Calculated properties

## monoclinic thorium iridium telluride (Th3IrTe2) (#12)
r²SCAN+rVV10 results
volume of the conventional unit cell (24 atoms): 735.1 Å³

## orthorhombic sodium lithium oxide (Na3LiO4) (#38)
MACE-MPA-0 (machine-learned potential) results
unit-cell volume: 225.9 Å³
number of formula units Z: 2